First-principles data

r2SCAN run on Ag4MgPd3O8 (C2/m, no. 12) finished: plasma frequency ω_p = 1.97 eV, rms electron group velocity at E_F = 2.67 ×10⁵ m/s, interconnect figure of merit ρλ = 35.8 ×10⁻¹⁶ Ω m², min. plasma freq. = 1.61 eV, ω_p,max = 2.25 eV, product of bulk resistivity and mean free path (ρ_0λ) along the optimal axis = 28.3 ×10⁻¹⁶ Ω m²
r2SCAN run on Al4P3As (Pmm2), Ge substituting for Al (next to 4 P), 1 in 16 (remark: doubtful: the moment doesn't fit the electron count, so bands are partly filled on this k-mesh) finished: total magnetic moment per cell = 0.783 Bohr magnetons, largest on-site spin moment = 0.112 Bohr magnetons
PET-OMat-S (machine-learned potential) run on Pd3Cu2In2 (C2/m, no. 12) (remark: without LO-TO splitting) finished: highest phonon wavenumber at q = 0 (without LO–TO splitting) = 194 cm^-1
r²SCAN+rVV10 run on La4SnSbTe2 (P2/m, no. 10) finished: mean net atomic charge of La from Bader analysis = 1.55 e, mean net atomic charge of Sn from Bader analysis = -1.79 e, mean net atomic charge of Sb from Bader analysis = -1.68 e, mean net atomic charge of Te from Bader analysis = -1.36 e
r2SCAN run on B2 YRh (Pm-3m), (111) surface finished: surface energy per unit area = 1.52 J/m^2
r²SCAN+rVV10 with HSE06 band edges run on 3R-tungsten diselenide, W vacancy defect (remark: further charges may be stable) finished: (0/+) level relative to the valence band maximum = 0.03 eV, (0/+) level's depth below the conduction band minimum = 1.51 eV, (−/0) level relative to the valence band maximum = 0.50 eV, (−/0) level's depth below the conduction band minimum = 1.04 eV, (2−/−) level relative to the valence band maximum = 0.89 eV, (2−/−) level's depth below the conduction band minimum = 0.65 eV
r2SCAN run on Mg2Ni5GaB2 (P4/mbm, no. 127) finished: spectral reflectance R(λ) at 450 nm = 46 %, spectral reflectance R(λ) at 550 nm = 53 %, spectral reflectance R(λ) at 633 nm = 55 %, spectral reflectance R(λ) at 650 nm = 55 %
r²SCAN with HSE06 band edges run on YVO4 (Cmcm), interstitial O finished: ZPL for capture of a valence-band hole (initial charge state -1) = 2.84 eV, Franck-Condon shift d_FC for capture of a hole by a center of charge -1 = 2.43 eV